DFT results

Formula; Space group; Functional; Remark; Result
NaGaSe2; I-42d; r2SCANh; -; "calculated least direct gap 2.97 eV; density 3.95 g/cm³; energy above competing phases -12 meV/atom"
C11H13NO; P2_1; hybrid DFT (HSE06); -; "calculated least direct gap 4.78 eV; calculated band gap with spin-orbit coupling 4.70 eV"
Na3Pr(BO3)2; P2_1/c; DFT (r2SCAN); 4f levels left out; calculated least direct gap 4.51 eV
sodium disilicate; P2_1/c; hybrid DFT (HSE06); -; "calculated least direct gap 6.38 eV; calculated band gap with spin-orbit coupling 6.38 eV"
NiMnS3; R-3; hybrid DFT (HSE06); -; calculated least direct gap 0.74 eV
MgFeO3; R-3; hybrid DFT (HSE06); -; calculated least direct gap 1.77 eV
YCu2ScO2Se2; P4mm; hybrid DFT (HSE06); -; "calculated least direct gap 2.30 eV; calculated band gap with spin-orbit coupling 2.13 eV"
Cd5ZnO6; P31m; hybrid DFT (HSE06); -; calculated least direct gap 1.23 eV